First-principles data

Within r2SCAN, La2ZnSb4 (P-4m2) is found to have a cell volume V of 202.3 Å³, a number of formula units Z of 1 and a volume per atom of 28.90 Å³.